DFT results

We ran r²SCAN+U on InSnMoO6 in P42nm and found that its vibrational entropy (50 K) is 8.1 J/(mol K), its vibrational entropy (100 K) is 36.0 J/(mol K), its vibrational entropy (200 K) is 103.5 J/(mol K), its vibrational entropy (298 K) is 163.8 J/(mol K), its vibrational entropy (600 K) is 297.0 J/(mol K) and its vibrational entropy (1000 K) is 405.9 J/(mol K).